Computed values

When LiAgF₄ (lithium silver fluoride) in C2/c is calculated with r2SCAN meta-GGA, the unit cell volume (24 atoms) is 287.0 Å³.

We ran r2SCAN meta-GGA on LuRu2Si2 in I4/mmm and found that its unit cell volume (Z = 2) is 161.1 Å³ and its volume per atom is 16.11 Å³.

We ran r2SCAN meta-GGA on In₆GaAs₆Sb in R3m and found that its unit cell volume (hexagonal axes) is 1203 Å³, its number of atoms in the cell is 42 and its volume per atom is 28.64 Å³.

We ran DFT (PBEsol) on Fe2P-type Pt₂Ge and found that its unit cell volume is 136.9 Å³, its number of formula units Z is 3 and its volume per atom is 15.21 Å³.

When LiY₆Al₃Se₁₄ (lithium yttrium aluminum selenide) in P3 is calculated with r²SCAN+rVV10, the unit cell volume is 557.8 Å³, the number of formula units Z is 1 and the volume per atom is 23.24 Å³.

We ran DFT (PBEsol) on AgMg₂GaO₄ (silver magnesium gallium oxide) in I4̄2m and found that its unit cell volume (16 atoms) is 201.7 Å³ and its volume per atom is 12.61 Å³.

When MnBr₃ (manganese bromide) in R3 is calculated with r²SCAN+rVV10, the unit cell volume (hexagonal axes) is 650.4 Å³ and the number of atoms in the cell is 24.

When TiTaCSi in R3m is calculated with DFT (PBEsol), the unit cell volume (hexagonal axes) is 159.3 Å³ and the number of atoms in the cell is 12.

When BaAlAs2O8 in P-3m1 is calculated with HSE06 hybrid DFT, the unit cell volume (Z = 1) is 178.6 Å³.

When FeNi₂ intermetallic in Fmmm is calculated with DFT (PBEsol), the unit cell volume (12 atoms) is 127.6 Å³ and the volume per atom is 10.64 Å³.

When MoCo₂Cu intermetallic in I4/mmm is calculated with DFT (PBEsol), the unit cell volume is 91.97 Å³, the number of formula units Z is 2 and the volume per atom is 11.50 Å³.

We ran CHGNet 0.3.0 (machine-learned potential) on Cu₂FeAlO₄ (copper iron aluminum oxide) in P3̄m1 and found that its unit cell volume is 86.68 Å³, its number of atoms in the cell is 8 and its volume per atom is 10.84 Å³.

When MnNi₂Zn₄ intermetallic in R3̄m is calculated with DFT (PBEsol), the unit cell volume (hexagonal axes) is 264.8 Å³ and the number of atoms in the cell is 21.

We ran OFR2 on LaPt₃Al₂ intermetallic in P6/mmm and found that its unit cell volume is 107.4 Å³ and its number of atoms in the cell is 6.

When Sc₃In₂N₅ (scandium indium nitride) in I4/mmm is calculated with DFT (PBEsol), the unit cell volume is 235.8 Å³ and the number of atoms in the cell is 20.

When LiMn₃C (lithium manganese carbide) in Pm3̄m is calculated with SevenNet-l3i5 (machine-learned potential), the unit cell volume is 59.73 Å³, the number of formula units Z is 1 and the volume per atom is 11.95 Å³.

We ran MACE-MPA-0 (machine-learned potential) on LaCoZnGa₂ intermetallic in I4̄m2 and found that its unit cell volume (10 atoms) is 187.6 Å³.

We ran r2SCAN meta-GGA on valentinite (Sb₂O₃) and found that its unit cell volume (Z = 4) is 342.4 Å³.

When K₃InBr₄ (potassium indium bromide) in I4/mmm is calculated with r²SCAN+rVV10, the unit cell volume (16 atoms) is 560.2 Å³.

We ran r2SCAN meta-GGA on SrAg₂ZnF₆ (strontium silver zinc fluoride) in P2₁/c and found that its unit cell volume is 291.2 Å³ and its number of formula units Z is 2.

We ran r²SCAN+rVV10 on Sr₄GeP₄ in P4̄3n and found that its unit cell volume is 1945 Å³, its number of atoms in the cell is 72 and its volume per atom is 27.02 Å³.

When In₈SeS₄Te₃ in Cmm2 is calculated with DFT (PBEsol), the unit cell volume is 866.5 Å³ and the number of formula units Z is 2.

When CuPtCrO₆ (copper platinum chromium oxide) in P3̄1c is calculated with r2SCAN meta-GGA, the unit cell volume is 179.8 Å³ and the number of atoms in the cell is 18.

We ran PBE+U on PbFe₄O₇ (lead iron oxide) in C2/c and found that its unit cell volume (48 atoms) is 744.5 Å³ and its volume per atom is 15.51 Å³.

When Ta5Zn in P-62m is calculated with HSE06 hybrid DFT, the unit cell volume is 107.3 Å³ and the number of atoms in the cell is 6.

When NaAuTe₄ (sodium gold telluride) in P2/c is calculated with r²SCAN+rVV10, the unit cell volume is 384.2 Å³ and the number of atoms in the cell is 12.

When FePd₄In₅ intermetallic in P4/mmm is calculated with BEEF-vdW, the unit cell volume (10 atoms) is 182.4 Å³.

When MnCrS₂Cl in Pnma is calculated with r²SCAN+rVV10, the unit cell volume is 376.0 Å³, the number of formula units Z is 4 and the volume per atom is 18.80 Å³.

We ran r2SCAN meta-GGA on Zn2SnGeO6 in R3 and found that its unit cell volume (hexagonal axes) is 312.2 Å³, its number of formula units Z is 3 and its volume per atom is 10.41 Å³.

When PbO (lead oxide) in P4/nmm is calculated with r2SCAN meta-GGA, the unit cell volume (4 atoms) is 84.80 Å³.

When Zr₂B (zirconium boride) in R3m is calculated with r2SCAN meta-GGA, the unit cell volume (hexagonal axes) is 307.7 Å³ and the number of atoms in the cell is 18.

When IrNi₃Si₄ (iridium nickel silicide) in Pm is calculated with optB86b-vdW, the unit cell volume (8 atoms) is 102.2 Å³.